Computed values

When Ca$_{5}$Mg$_{2}$Zn$_{2}$Ga (P4/mbm) is calculated with r²SCAN, the distance between the nearest calcium and zinc atoms is 2.98 angstrom, the distance between the nearest magnesium and zinc atoms is 3.00 angstrom and the distance between the nearest calcium and gallium atoms is 3.12 angstrom.

We ran r²SCAN on Li3RuO4 (P2/c) and found that its spacing between the uppermost valence band and the next one of like spin is 0.00 eV.

When ErMo$_{2}$SbO$_{9}$ (C2/c) is calculated with r²SCAN, the cell volume per atom is 15.3 Å³/atom.

When K$_{6}$FeCl$_{8}$ (Immm) is calculated with HSE, the calculated band gap E$_{g}$ is 3.92 eV.

We ran r²SCAN on YAu3O3 (C2) and found that its magnetization M is 0.00 μB/atom.

We ran PBEsol + spin-orbit coupling on Th3P4-type La$_{3}$Te$_{4}$ and found that its λ is 0.65, its relative contribution of the three lowest phonon branches to λ is 8 %, its critical temperature for superconductivity is 2.3 K, its anisotropic superconducting transition temperature is 2.5 K, its critical temperature T$_{c}$ estimated with McMillan's equation is 2.5 K and its Allen–Dynes T$_{c}$ is 2.6 K. When it is measured, the superconducting temperature is 5.3 K (Th3P4 type).

We ran r²SCAN+rVV10 on AgInBi (Immm) and found that its Re ε$_{r}$ at 633 nm wavelength is -23 and its dielectric loss factor ε″ at 633 nm wavelength is 25.

When HfRuGe (Pnma) is calculated with r²SCAN-L (remark: doubtful: it includes the strain energy of another functional's geometry), the ΔH$_{f}$ is -0.67 eV atom⁻¹.